r2SCAN run on Pd2HfGa (P6_3/mmc) finished: net magnetic moment μ = 0.00 μB/atom
r2SCAN run on La4CoPt (C2/c) finished: net magnetic moment μ = 0.00 μB/atom
optPBE-vdW run on W2VS4Te2 (P3m1) finished: net magnetic moment μ = 0.10 μB/atom
r2SCAN run on Li2UNp2S6 (C2/m) finished: net magnetic moment μ = 0.91 μB/atom
LDA (VWN) run on Ir3Co4 (Immm), at 9 GPa finished: net magnetic moment μ = 0.42 μB/atom
r²SCAN+U run on FePdF6 (R-3) finished: net magnetic moment μ = 0.50 μB/atom
TM run on SrCoCdGa2 (P4/mmm), on the lattice of SrCoZnGa2 finished: net magnetic moment μ = 0.04 μB/atom
r2SCAN run on MnFe2NiN (P4/mmm) finished: net magnetic moment μ = 1.95 μB/atom
HSE06 run on Ca3AgAlAs2Se2 (Cc) finished: net magnetic moment μ = 0.00 μB/atom
HSE06 run on CsNaLi2Lu2O5 (Cmcm) finished: net magnetic moment μ = 0.00 μB/atom
r2SCAN run on MnPF (P-1) finished: net magnetic moment μ = 0.00 μB/atom
OFR2 run on Co3CuAl2 (P4mm) finished: net magnetic moment μ = 0.44 μB/atom
r²SCAN+U+rVV10 run on RbMgCoCl5 (C2/c) finished: net magnetic moment μ = 0.00 μB/atom
r2SCAN run on Fe2Co5SiB2 (P4/mbm) finished: net magnetic moment μ = 1.10 μB/atom
r2SCAN run on AcZr2N3 (P-3m1) finished: net magnetic moment μ = 0.00 μB/atom
r2SCAN run on TiCoSn (Pnma) finished: net magnetic moment μ = 0.00 μB/atom [experimental value: TiCoSn (C1_b half-Heusler, F-43m): saturation moment per atom = 0.119 μB]
r2SCAN run on ScMnZn4 (F-43m) finished: net magnetic moment μ = 0.00 μB/atom
r2SCAN run on Sr2Ni15Cu2 (R-3m) finished: net magnetic moment μ = 0.44 μB/atom
MVS run on Y2Mn2FeCoGe4 (C222) finished: net magnetic moment μ = 1.16 μB/atom
optB86b-vdW run on PoSe3 (P2/m) finished: net magnetic moment μ = 0.00 μB/atom
r2SCAN run on MnPd9Sb2 (P4/mmm) finished: net magnetic moment μ = 0.00 μB/atom
r2SCAN run on Mn2RhPd (Cmmm) finished: net magnetic moment μ = 0.00 μB/atom
r2SCAN run on La2Co4GaAl (P-3m1) finished: net magnetic moment μ = 0.76 μB/atom
r²SCAN+U run on GeV2O6 (P-1) finished: net magnetic moment μ = 0.22 μB/atom
r²SCAN+U run on Nd4Cu2O7 (C2/m) (remark: 4f moments left out) finished: net magnetic moment μ = 0.00 μB/atom
r2SCAN run on Hf9CdSn2 (P4/mmm) finished: net magnetic moment μ = 0.00 μB/atom
r2SCAN run on PbMg2O4 (Imma) finished: net magnetic moment μ = 0.00 μB/atom
r²SCAN+rVV10 run on ordered ScSb0.5As0.5 (R-3m) finished: net magnetic moment μ = 0.00 μB/atom
r²SCAN+U run on Ga2CrSbO8 (Cmmm) finished: net magnetic moment μ = 0.00 μB/atom
r²SCAN+rVV10 run on LaMoO4 (P2_1/c) finished: net magnetic moment μ = 0.00 μB/atom
r²SCAN+rVV10 run on AsPO4 (R3) finished: net magnetic moment μ = 0.00 μB/atom
r2SCAN run on FeNi3Si2 (Pmc2_1) finished: net magnetic moment μ = 0.00 μB/atom